Ca<sub>4</sub>Sb<sub>2</sub>O(001) on a MoSe<sub>2</sub>(0001) substrate by r2SCAN+rVV10 -> work of separation W<sub>sep</sub> 0.432 J/m^2, shortest interatomic distance across the interface 3.18 Å, dipole potential step across the interface -0.433 eV
TbZn(110) on an IrO<sub>2</sub>(100) substrate by r2SCAN+rVV10 -> work of separation W<sub>sep</sub> 5.77 J/m^2, shortest interatomic distance across the interface 1.95 Å, contact potential -2.60 eV
Pnma CaSnO3(010) on F-43m ZnSe(100), fit 2 by r2SCAN+rVV10 -> work of separation W<sub>sep</sub> 1.30 J/m^2, shortest interatomic distance across the interface 2.04 Å, dipole potential step across the interface -0.195 eV
Sb(0001) on a Ti<sub>3</sub>InN(111) substrate by r2SCAN+rVV10 -> work of separation W<sub>sep</sub> 2.08 J/m^2, shortest interatomic distance across the interface 2.75 Å, contact potential -0.0221 eV
LaH<sub>2</sub>(111) on a TiAl(110) substrate by r2SCAN+rVV10 -> work of separation W<sub>sep</sub> 1.73 J/m^2, shortest interatomic distance across the interface 1.87 Å, contact potential -1.54 eV
I41/amd TiO2(101) on Fd-3m La2Hf2O7(110) by r2SCAN+rVV10 -> work of separation W<sub>sep</sub> 1.15 J/m^2, shortest interatomic distance across the interface 1.86 Å, dipole potential step across the interface 1.66 eV
Na(110) on ReB2(10−10) (rhenium diboride structure) by r2SCAN+rVV10 -> work of separation W<sub>sep</sub> 1.78 J/m^2, adhesion work (no more than twice the surface energy of the metal) 0.53 J/m^2, contact angle 0 deg, interface distance d<sub>int</sub> 2.33 Å
Na(100) on a NdCd(110) substrate, coincidence cell 2 by r2SCAN+rVV10 -> work of separation W<sub>sep</sub> 0.797 J/m^2, shortest interatomic distance across the interface 3.10 Å, contact potential -0.857 eV
P41212 MgAs4(100) on F-43m ZnSe(110) by r2SCAN+rVV10 -> work of separation W<sub>sep</sub> 0.58 J/m^2, shortest interatomic distance across the interface 2.40 Å, dipole potential step across the interface -0.17 eV
CoSi(100) on a Mg<sub>3</sub>NF<sub>3</sub>(100) substrate by r2SCAN+rVV10 (remark: this method failed a lab check: work of separation) -> work of separation W<sub>sep</sub> 1.71 J/m^2
Ca<sub>3</sub>GeO(121) on a Ca<sub>3</sub>SnO(110) substrate by r2SCAN+rVV10 -> work of separation W<sub>sep</sub> 2.13 J/m^2, shortest interatomic distance across the interface 2.37 Å, dipole potential step across the interface -0.169 eV
Ge<sub>2</sub>ON<sub>2</sub>(110) on an Ag<sub>2</sub>O<sub>3</sub>(010) substrate by r2SCAN+rVV10 -> work of separation W<sub>sep</sub> 2.22 J/m^2, shortest interatomic distance across the interface 1.32 Å, dipole potential step across the interface -0.50 eV